Computed values

orthorhombic NaAcPb2S4 in Cmme by HSE06 => energy relative to the ordered I4/mmm structure 23.75 meV/atom